Calculated properties

1. Co$_{3}$S$_{4}$ (tricobalt tetrasulfide) in Fd-3m: GGA-PBE magnetic moment 0.00 μB per formula unit
2. IrCo$_{2}$Al in P4/mmm: LDA (remark: another spin order may be lower) magnetic moment 2.13 μB per formula unit
3. MnAg$_{8}$ in I4/mmm: optB88-vdW (remark: not the ground state) magnetic moment 4.34 μB per formula unit
4. AlPS4 in P-42c: HSE06 magnetic moment 0.00 μB per formula unit
5. CaV$_{2}$O$_{5}$ in Pmmn: PBE+U magnetic moment 0.00 μB per formula unit
6. K$_{2}$AuI in Fm-3m: r2SCAN+rVV10 magnetic moment 0.00 μB per formula unit
7. SrB$_{2}$O$_{4}$ (strontium metaborate) in Aea2: r²SCAN magnetic moment 0.00 μB per formula unit
8. Ta$_{2}$FeAl$_{3}$ in Pbcm: r²SCAN magnetic moment 0.00 μB per formula unit
9. Ca2Cu3Ga in Cm: r²SCAN magnetic moment 0.00 μB per formula unit
10. Li$_{2}$CuGeS$_{4}$ in I-42m: r²SCAN (remark: the magnetic order is undecided) magnetic moment 1.00 μB per formula unit
11. ScAsO$_{4}$ (scandium arsenate) in I4$_{1}$/a: r²SCAN magnetic moment 0.00 μB per formula unit
12. NbOBr2Cl in C2: vdW-DF3-opt2 magnetic moment 0.00 μB per formula unit
13. BaAl6Ge2 in P4/mmm: r²SCAN magnetic moment 0.00 μB per formula unit
14. V$_{2}$Ni$_{3}$ in Immm: r²SCAN magnetic moment 0.00 μB per formula unit
15. Al$_{31}$Si in Pm-3m: r²SCAN magnetic moment 0.00 μB per formula unit
16. Co$_{6}$Ir in C2/c: r²SCAN magnetic moment 11.56 μB per formula unit
17. CaO$_{2}$ (calcium peroxide) in I4/mmm: r²SCAN magnetic moment 0.00 μB per formula unit
18. BaS$_{2}$ (barium disulfide) in C2/c: r2SCAN+rVV10 magnetic moment 0.00 μB per formula unit
19. chalcopyrite BeSiP$_{2}$: r2SCANh magnetic moment 0.00 μB per formula unit
20. Zr$_{2}$Nb$_{3}$Co$_{4}$CuSn$_{5}$ in I-4m2: r²SCAN magnetic moment 0.00 μB per formula unit
21. Rb$_{2}$CoO$_{3}$ in Cmcm: r²SCAN magnetic moment 0.00 μB per formula unit
22. Tl$_{4}$BeO$_{2}$F$_{2}$ in C2: r²SCAN magnetic moment 0.00 μB per formula unit
23. Pt$_{2}$Rh$_{3}$Au$_{4}$ in Fmm2: HSE06 (remark: another spin order may be lower) magnetic moment 4.88 μB per formula unit
24. HfZr2CrF12 in R-3m: GGA-PBEsol (remark: another spin order may be lower) magnetic moment 3.08 μB per formula unit
25. ZrAu$_{2}$ in I4/mmm: rev-vdW-DF2 magnetic moment 0.00 μB per formula unit
26. CsZr3CoP2S2 in R-3m: GGA-PBEsol magnetic moment 0.00 μB per formula unit
27. Rb$_{2}$NaLaAs$_{2}$ in Ibam: r²SCAN magnetic moment 0.00 μB per formula unit
28. Dy$_{4}$Pt$_{4}$BiSb$_{3}$ in P-43m: HSE06 (remark: another spin order may be lower) magnetic moment 19.74 μB per formula unit
29. PdPt$_{2}$Au in Pmmn: r²SCAN magnetic moment 0.00 μB per formula unit
30. Rb$_{3}$LiGe$_{9}$ in P4: r²SCAN magnetic moment 0.00 μB per formula unit
31. Rh$_{5}$Ni$_{3}$ in I-4m2: HSE06 (remark: another spin order may be lower) magnetic moment 7.66 μB per formula unit
32. Y$_{4}$AgGa$_{3}$ in Amm2: r²SCAN magnetic moment 0.82 μB per formula unit